monoclinic CeTmS3 (P21/m) / r2SCAN / total magnetic moment without the Tm 4f contribution: 1 μB per formula unit / magnetization excluding the Tm 4f moments: 0.10 T